Q: What does r2SCAN give for SrCu₂O₂ (I4₁/amd)?
A: The theoretical density is 5.61 g/cm³, the ΔE vs. competing phases is 29 meV per atom and the cohesive energy per atom is 4.58 eV/atom.
Measurements on it find a density of 5.51 g/cm³ (single crystal, direct density measurement).

Q: What does r2SCAN give for Y8C3NS4 (R-3m)?
A: The real relative permittivity (n² − k²) at 633 nm is 7.7 and the imaginary part of the relative permittivity at 633 nm is 5.5.

Q: What does r2SCAN give for Tm₂Au₂In (P4/mbm)?
A: The 5d orbital population per Tm atom (occupied states) is 2.2, the occupied Tm 5d band center relative to the Fermi level is -2.82 eV, the 5d orbital population per Au atom (occupied states) is 9.5, the occupied Au 5d band center relative to the Fermi level is -5.33 eV, the 5s orbital population per In atom (occupied states) is 1.2 and the occupied In 5s band center relative to the Fermi level is -5.68 eV.

Task: estimate the r2SCAN result for HfZr₅In₆ (Immm).
Answer: density of states at the Fermi level 0.59 per eV per atom

Task: estimate the r2SCAN result for Zr₂Co (I4/mcm).
Answer: cohesive energy (E_c) 5.52 eV/atom

Task: estimate the r²SCAN+rVV10 result for amorphous In₀.₁₂As₀.₂₈Se₀.₆ (remark: a learned potential made the glass; this method failed its lab check; its conductivities tend to be low).
Answer: κ_AF at 300 K 0.165 W m⁻¹ K⁻¹ and thermal diffusivity (300 K) 0.119 mm²/s

Task: estimate the r2SCAN result for Eu₂H₃I (P3̄m1).
Answer: E_above_hull 1 meV per atom, cohesive energy per atom 3.11 eV/atom, theoretical density 6.49 g/cm³ and formation energy per atom including spin-orbit coupling -0.997 eV/atom

Q: What does HSE06 give for MgCd₂O₃(310) surface (Cmc2₁) (O termination above MgCd₂O₂, from the bulk band edges)?
A: The surface EA is 4.38 eV.

Q: What does r2SCAN give for BaZnB2O5 (C2)?
A: The elastic stiffness constant C46 is -1.9 GPa.

Q: What does PBEsol give for BaAu₃Ni₂ (P6/mmm)?
A: The E_f is -0.26 eV/atom.

Task: estimate the HSE06 + SOC result for ordered ZnTe₀.₈S₀.₂ (Imm2).
Answer: intrinsic Seebeck coefficient at 900 K -473 μV/K

Q: What does r2SCAN give for the Mössbauer signal from 121Sb nuclei in La₈RhSb₂ (C2/m)?
A: The δ(Sb) relative to InSb is 1.28 mm/s, the Sb quadrupole coupling constant is 1.70 mm/s, the EFG V_zz (Sb) is -3.87 ×10²¹ V/m² and the EFG asymmetry (Sb) is 0.63.

Q: What does revPBE give for rhombohedral BFO?
A: The site-resolved spin magnetic moment of Fe is 3.53 μ_B.
In the lab, BiFeO3 (R3c) shows an ordered moment of 3.8 μB (for Fe, approximate).

Q: What does r2SCAN give for Hf₂ZrBi (P2₁/m)?
A: The ⟨ε_2^inter⟩ (800–2500 nm) is 30.

Task: estimate the r²SCAN+rVV10 shifted to the HSE06 gap result for C₂H₁₂ClNNa₂O₈P₂ (P2₁/m).
Answer: b-axis refractive index at 589 nm 1.55, principal refractive index at 589 nm (15° from a) 1.57 and refractive index n for 589 nm light polarised at 30° to the c axis 1.59

Q: What does r2SCAN give for the crystalline V/a-ZrO₂ interface (remark: a learned potential made the glass; this method failed its lab check)?
A: The effective work function is 3.635 eV.

Q: What does PBEsol give for In₂AlTe₄(101) surface (I4̄2m) (11.3 Å film)?
A: The density of states within about 0.2 eV of the Fermi energy is 0.344 states/eV per atom.

Q: What does PBEsol give for LaMnSi₂ (Cmcm)?
A: The ρ_a(300 K) is 240 uOhm cm, the resistivity ρ_b at T = 300 K is 640 uOhm cm and the c-axis resistivity at 300 K is 180 uOhm cm.

Q: What does r²SCAN+rVV10 give for Cs₃Ge₂Br₅Cl₂ (I4/mmm)?
A: The electron eff. mass (ab plane) is 0.16 mₑ and the c-axis electron effective mass is 17 mₑ.

Task: estimate the PBEsol result for MgHg₃SeTe₃ (R3m).
Answer: theoretical density 6.942 g/cm³, mean nearest-neighbor separation 2.751 Å, unit-cell parameter a 4.527 Å, c-axis lattice parameter 43.99 Å and avg. NN distance at the Hg site (4 neighbors) 2.790 Å

Q: What does r²SCAN+rVV10 give for ScIn₂I₅ (Cm)?
A: The V/N is 41.2 Å^3/atom.

Task: estimate the r²SCAN with HSE06 band edges result for a tin-site vacancy in Cd₂SnSiP₄ (I4̄) (remark: further charges may be stable).
Answer: zero-phonon line (ZPL) for electron capture at q = +1 1.18 eV, relaxation energy for electron capture in charge state +1 0.57 eV, avg. phonon energy (e⁻ capture at q = +1) 23 meV, classical ΔE_b for nonradiative electron capture at charge +1 0.16 eV, emission maximum assuming radiative electron capture by a center of charge +1 0.61 eV and FWHM at 300 K of the luminescence from electron capture by a centre of charge +1 0.42 eV

Task: estimate the r²SCAN+rVV10 with HSE06 band edges result for Rh(001) on CaO(001).
Answer: electron Schottky barrier 2.72 eV

Q: What does PBEsol give for BaCu₃O₄ (Cmmm) (+3% uniaxial strain along [001])?
A: The density of states within about 0.2 eV of the Fermi energy is 0.331 states/eV per atom, the spin polarization around the Fermi energy is 1.72 %, the largest on-site spin moment is 0.187 μ_B, the ΔE vs. the undeformed cell is 2.338 meV per atom and the axial stress under uniaxial loading (tensile positive) is 1.722 GPa.